Computed values

When Ga2AsS4 (space group No. 126) is calculated with r2SCAN meta-GGA, the E_above_hull is 64 meV atom⁻¹, the cohesive energy (E_coh) is 3.47 eV atom⁻¹ and the density ρ is 3.60 g/cm³.